Simulation summary

2D heterostructure PbO/WSe2 by r²SCAN+rVV10 with HSE06 band edges (remark: this method failed a lab check: barrier for holes) => valence band offset E_v(bottom layer) − E_v(top layer) 0.218 eV
LaGd2Mg3Pd2Au (space group Amm2) by r2SCAN meta-GGA => Bader volume averaged over La sites 24.1 Å³, Bader volume averaged over Gd sites 20.5 Å³, Bader volume averaged over Mg sites 8.6 Å³, Bader volume averaged over Pd sites 36.1 Å³, Bader volume averaged over Au sites 43.7 Å³
BaPd(010) on BP(110) by r²SCAN+rVV10 (remark: this method failed a lab check: work of separation) => interfacial work of separation 1.20 J/m2
Pt3Al (space group Pm-3m), Pd substituting for Al, 6.25% Pd by MS0 => N(E) within ~0.4 eV of E_F 0.609 states/eV per atom
C11H12ClFN2O2 (space group P-1) by r²SCAN+rVV10 => bulk/shear modulus ratio 2.07, longitudinal speed of sound 3.78 km s⁻¹, shear sound velocity 2.05 km s⁻¹, mean sound velocity v_m 2.28 km s⁻¹, Debye temp. 323 K, minimal lattice thermal conductivity (k_min) 0.99 W/(m·K)
Mo-Ru-Co compound Mo2Ru7Co3 (space group Pm) by r2SCAN meta-GGA => N(E) within ~0.4 eV of E_F 0.891 states/eV per atom, spin polarization ratio near the Fermi energy -9.35 %, max. atomic spin moment m_s 1.560 μB
tetragonal MoO2(100) on MgV2O6(001) by r²SCAN+rVV10 (remark: this method failed a lab check: work of separation) => interfacial work of separation 0.219 J/m2
Nb5Si3 (space group I4/mcm), (102) surface by r2SCAN meta-GGA => work function Φ 4.14 eV